{"compound": "rhombohedral K2LiPu3O12", "space_group": "R-3m", "method": "r2SCAN shifted to the HSE06 gap", "calculated E_onset − Eg [eV]": 0.39, "absorption threshold for vertical transitions at α = 10 μm⁻¹ [eV]": 3.03, "direct contribution to the absorption coefficient at 589 nm [per μm]": 0.00, "ideal solar cell efficiency η (thickness L = 0.5 μm, direct absorption) [%]": 6.2}
{"compound": "hexagonal NaBeAs", "space_group": "P6_3/mmc", "method": "r2SCAN shifted to the HSE06 gap", "calculated E_onset − Eg [eV]": 0.58, "absorption threshold for vertical transitions at α = 10 μm⁻¹ [eV]": 2.65, "direct contribution to the absorption coefficient at 589 nm [per μm]": 0.00, "ideal solar cell efficiency η (thickness L = 0.5 μm, direct absorption) [%]": 12.3}
{"compound": "FrK2CrO4", "space_group": "I-42m", "method": "r2SCAN+U shifted to the HSE06 gap", "calculated E_onset − Eg [eV]": 0.33, "absorption threshold for vertical transitions at α = 10 μm⁻¹ [eV]": 4.93, "direct contribution to the absorption coefficient at 589 nm [per μm]": 0.00, "ideal solar cell efficiency η (thickness L = 0.5 μm, direct absorption) [%]": 2.5}
{"compound": "monoclinic Mn2FeTa6O18", "space_group": "C2/m", "method": "r2SCAN+U shifted to the HSE06 gap", "calculated E_onset − Eg [eV]": 0.35, "absorption threshold for vertical transitions at α = 10 μm⁻¹ [eV]": 3.48, "direct contribution to the absorption coefficient at 589 nm [per μm]": 0.00, "ideal solar cell efficiency η (thickness L = 0.5 μm, direct absorption) [%]": 4.0}